Simulation summary

Task: estimate the r2SCAN+rVV10 result for Nb2Ni2Si3 in Cmcm (partner: Cu(111), face: (0 1 0)).
Answer: adhesion energy per unit area on Cu(111) calculated with r2SCAN+rVV10 2.98 J/m²